Computed values

| Crystal | Space group | Case | Theory | Remark | Result |
|---|---|---|---|---|---|
| CuAg<sub>3</sub>Si<sub>2</sub>Se<sub>6</sub> | P1, no. 1 | at 1 GPa | PET-MAD-S 1.6 (machine-learned potential) | - | average volume per atom 23.1 Å^3/atom |
| SrSc<sub>3</sub>(BO<sub>3</sub>)<sub>4</sub> | R32, no. 155 | - | r²SCAN | metallic, and in good metals electrons carry most of the heat | ratio of bulk to shear moduli (K/G) 2.91; P-wave velocity V<sub>P</sub> 7.76 km/s; v<sub>t</sub> 3.77 km/s; Debye velocity 4.23 km/s; Debye temperature θ<sub>D</sub> 561 K; minimal lattice thermal conductivity (k<sub>min</sub>) 1.7 W m-1 K-1 |